DFT results

formula; space group; system; method; magnetic-ion contribution to the states at the poorer edge of the DMFT gap (0 if there is no gap or a wide band sets it) [%]
Fe7 Ge1 Nb4; P-3m1, trigonal; double counting: fixed, bands: pbesol, kelvin: 600; PBEsol+DMFT at 600 K with a fixed double counting; 0.00